formula & symmetry & case & method & computed widest gap near the Fermi level [eV] & computed gap between filled and empty levels [eV] \\
\hline
WMo4S4Se6 & - & Br incorporated on the Se sublattice (site 1 of 6) in a sheet, 1/12 substitution & DFT-PBEsol & 1.339 & 0.000 \\
HfTiSi2O8 & No. 21 & - & hybrid DFT (HSE06) & 4.138 & 4.138 \\
Ge5S2Se2Te & No. 8 & neutral vacant Ge site (next to 1 S, 3 Se and 2 Te), supercell of 30 atoms & BLYP & 0.490 & 0.000 \\
RbAgO2 & No. 15 & Se incorporated on the O sublattice, 1/16 substitution & DFT (r2SCAN) & 1.352 & 1.352 \\